DFT results

At the HSE06 + SOC level, In0.1875Ga0.8125As0.0625Sb0.9375/In0.3125Al0.5625Ga0.125As0.5625Sb0.4375 on GaSb(001) shows a conduction-band offset (second layer minus the first layer) of 0.169 eV, a valence-band offset (first layer minus the second layer) of 0.473 eV, a calculated band gap of the first layer of 0.380 eV and a calculated band gap of the second layer of 1.02 eV. According to HSE06 + SOC, the In0.625Al0.375As0.5P0.5/InP heterojunction, coherently strained to (001)-oriented InP has a conduction-band offset (second layer minus the first layer) of -0.274 eV, a valence-band offset (first layer minus the second layer) of 0.077 eV, a calculated band gap of the first layer of 1.581 eV and a calculated band gap of the second layer of 1.384 eV. At the HSE06 + SOC level, the GaP/AlP heterojunction, coherently strained to (001)-oriented GaAs0.6875P0.3125 shows a conduction-band offset (second layer minus the first layer) of -0.402 eV, a valence-band offset (first layer minus the second layer) of 0.624 eV, a calculated band gap of the first layer of 1.79 eV and a calculated band gap of the second layer of 2.01 eV. In experiments on the interface of AlP with GaP (zincblende), the valence band offset is 0.55 eV (GaP's edge is the higher). At the HSE06 + SOC level, the Ge/Al0.5Ga0.5As0.9375P0.0625 heterojunction, coherently strained to (110)-oriented GaAs (remark: this method failed a lab check: barrier for electrons) shows a conduction-band offset (second layer minus the first layer) of 0.288 eV. At the HSE06 + SOC level, GaAs/GaAs0.5P0.5 on GaAs(001) shows a conduction-band offset (second layer minus the first layer) of 0.285 eV, a valence-band offset (first layer minus the second layer) of 0.144 eV, a calculated band gap of the first layer of 1.304 eV and a calculated band gap of the second layer of 1.734 eV. At the HSE06 + SOC level, Zn0.75Cd0.25S0.8125Te0.1875/Zn0.125Cd0.375Mg0.5S0.4375Se0.5625 on GaAs(001) shows a conduction-band offset (second layer minus the first layer) of 0.0222 eV, a valence-band offset (first layer minus the second layer) of 0.481 eV, a calculated band gap of the first layer of 2.12 eV and a calculated band gap of the second layer of 2.62 eV. According to a dielectric-dependent hybrid + SOC, the Ba0.5Pb0.5TiO3/BaSnO3 heterojunction, coherently strained to (001)-oriented PrScO3 (remark: this method failed a lab check: barrier for electrons) has a conduction-band offset (second layer minus the first layer) of -0.381 eV. At the a dielectric-dependent hybrid + SOC level, the LaSc0.5In0.5O3/LaInO3 heterojunction, coherently strained to (001)-oriented LaSc0.5In0.5O3 (remark: this method failed a lab check: barrier for electrons) shows a conduction-band offset (second layer minus the first layer) of -1.450 eV.